Computed values

Calculations on Ba1 P2 Pb2 (space group R3̄m, No. 166) with r2SCAN+rVV10 shifted to the HSE06 gap yield a long-wavelength refractive index of 3.73, a high-frequency relative permittivity of 13.9, an index of refraction at 589 nm of 4.35, a long-wavelength Δn of 0.224, a double refraction for 589 nm light of 0.827 and a direct absorption onset at α = 1 μm⁻¹ of 0.86 eV.
Calculations on Li2AgCaF8 (space group C2/m) with r2SCAN shifted to the HSE06 gap yield a long-wavelength refractive index of 1.80, a high-frequency relative permittivity of 3.23, an index of refraction at 589 nm of 2.02, a long-wavelength Δn of 0.098, a double refraction for 589 nm light of 0.223 and a direct absorption onset at α = 1 μm⁻¹ of 2.28 eV.
With r2SCAN+rVV10 shifted to the HSE06 gap, we obtain for CsGaS₂-mC16 (space group C2/c, No. 15) a long-wavelength refractive index of 1.99, a high-frequency relative permittivity of 3.96, an index of refraction at 589 nm of 2.05, a long-wavelength Δn of 0.109, a double refraction for 589 nm light of 0.119 and an Abbe number of 24.
Calculations on Bi1 Mg1 O6 Sc2 (space group R3, No. 146) with r2SCAN shifted to the HSE06 gap yield a long-wavelength refractive index of 2.35, a high-frequency relative permittivity of 5.52, an index of refraction at 589 nm of 2.32, a long-wavelength Δn of 0.071, a double refraction for 589 nm light of 0.360 and a direct absorption onset at α = 1 μm⁻¹ of 1.34 eV.
With r2SCAN+rVV10 shifted to the HSE06 gap, we obtain for Cd1 Cl4 Cs1 Na1 (space group P2₁/m, No. 11) a long-wavelength refractive index of 1.65, a high-frequency relative permittivity of 2.72, an index of refraction at 589 nm of 1.67, a long-wavelength Δn of 0.037, a double refraction for 589 nm light of 0.039 and an Abbe number of 41.
Calculations on Na4ZnTeO6 (space group C2) with r2SCAN shifted to the HSE06 gap yield a long-wavelength refractive index of 1.74, a high-frequency relative permittivity of 3.04, an index of refraction at 589 nm of 1.77, a long-wavelength Δn of 0.034, a double refraction for 589 nm light of 0.037 and an Abbe number of 40.
Calculations on Al1 Cr1 Ni1 O4 (space group P4₁22, No. 91) with r2SCAN+U shifted to the HSE06 gap yield a long-wavelength refractive index of 1.96, a high-frequency relative permittivity of 3.83, an index of refraction at 589 nm of 1.99, a long-wavelength Δn of 0.003, a double refraction for 589 nm light of 0.004 and an Abbe number of 38.
With r2SCAN+rVV10 shifted to the HSE06 gap, we obtain for Cs1 Rb1 Sb1 Tl1 (space group Imm2, No. 44) a long-wavelength refractive index of 3.30, a high-frequency relative permittivity of 10.9, an index of refraction at 589 nm of 2.74, a long-wavelength Δn of 1.050, a double refraction for 589 nm light of 1.490 and a direct absorption onset at α = 1 μm⁻¹ of 0.96 eV.